First-principles data

r²SCAN+rVV10 with HSE06 band edges predicts that orthorhombic PdS2 has an n-type doping limit below the CBM of -0.10 eV.
r2SCAN meta-GGA gives AgSbTeO6 in P-31c a single-axis rms displacement u_rms (Ag, 0 K) of 0.048 Å, a single-axis rms displacement u_rms (Sb, 0 K) of 0.033 Å, a single-axis rms displacement u_rms (Te, 0 K) of 0.032 Å and a single-axis rms displacement u_rms (O, 0 K) of 0.056 Å.
HSE06 hybrid DFT predicts that CaCu2Al in P63/mmc, hexagonal (remark: doubtful: it includes the strain energy of another functional's geometry) has a ΔH_f of -0.26 eV atom⁻¹.
r2SCAN meta-GGA predicts that Ca2AsH in P4/nmm, tetragonal has a main component V_zz of the EFG tensor at As of -0.83 ×10²¹ V/m², an asymmetry parameter η of the As EFG tensor of 0.00, a magnitude of C_Q(As) of 6.26 MHz, a position of the highest-frequency peak in the arsenic NQR spectrum of 3.13 MHz, a main component V_zz of the EFG tensor at H of -0.045 ×10²¹ V/m² and an asymmetry parameter η of the H EFG tensor of 0.00.
HSE06 + spin-orbit coupling predicts that Zr3Pd4Bi2Sb2 in I-42m, tetragonal has an undoped Seebeck coefficient at 600 K of -101 μV K⁻¹ and an undoped Seebeck coefficient at 900 K of -103 μV K⁻¹.
r²SCAN+U gives Na4Cu(P3O9)2·4H2O in P-1, triclinic a magnetic moment per atom of 0.02 Bohr magnetons per atom.
DD-RSH-CAM predicts that Li on Hg's site in Hg(NO3)(OH) in P21/c has a (1−/1+) CTL above the VBM of 2.22 eV and a (1−/1+) CTL below the CBM of 3.64 eV.
r²SCAN with HSE06 band edges gives the point defect C_N in SrSi7N10 in Pc, monoclinic (Wyckoff 2a (0.63, 0.13, 0.3), at the chemical potential limit that most favors the defect) a defect formation energy at mid-gap of 1.40 eV.
revPBE0 predicts that Cu2CdSnTe4 in I-42m (-0.8% uniaxial strain along [001]) has a calculated band gap E_g of 1.37 eV.
r2SCAN meta-GGA gives ordered Hg0.5Zn0.5S in Pna21, orthorhombic a largest electro-optic tensor element r_ij of 7.22 pm/V, a (n³r)_max of 132 pm/V and a maximum electro-optic figure of merit n³r/ε (ε along the field) of 9.42 pm/V.
r2SCAN meta-GGA predicts that Al2RuO6 in P321, trigonal has a largest site-resolved magnetic moment of 1.20 μ_B, a volume magnetization μ_0M of 0.28 T, a Fermi-level spin polarization magnitude of 100 % and a min(E_non-FM) − E_FM of 12 meV per magnetic atom.
r2SCAN meta-GGA predicts that V5RuGa2 in P-4m2, tetragonal has a ρλ along the worst axis of 19.9 ×10⁻¹⁶ Ω m² and a current spin polarization of -15 %.
DFT (PBEsol) gives BiGaTeO6 in P312, trigonal (remark: without LO-TO splitting) a highest optical phonon frequency at Γ of 676 cm-1.
r2SCAN meta-GGA predicts that Li2AcPuO6 in R-3, rhombohedral has a Pu-projected spin moment magnitude from a calculation with spin-orbit coupling of 1.08 μ_B.
r2SCAN meta-GGA predicts that Rb2Li2GeO4 in P-1 has a modulus of rigidity of 24.0 GPa, an E of 61.8 GPa, a Poisson's ratio ν of 0.29, a ρ_calc of 3.96 g/cm3, a bulk modulus of elasticity of 47.0 GPa and a universal anisotropy of 1.1.
r²SCAN+rVV10 predicts that Tm2Te5 in Cmcm, orthorhombic has a sliding barrier ΔE_slide of 4.05 meV/Å^2 and an interlayer sliding barrier (at the harder gap if there are two) of 4.05 meV/Å^2.